DFT results

| formula | space group | theory | inelastic mean free path of electrons at 5 eV from one-shot GW [nm] | hot-hole lifetime at 2 eV (G0W0) [fs] | hole λ_inel (2 eV, G₀W₀) [nm] |
|---|---|---|---|---|---|
| Cu4Zn3Al | Im-3m | G₀W₀@r2SCAN | 5.1 | 15.1 | 9.1 |